Simulation summary

compound; space group; case; method; remark; trapping energy E_trap [eV]
Ba2SrAs4; Fdd2; self-trapped electron; r2SCAN+rVV10; no self-trapped carrier was found; 0.00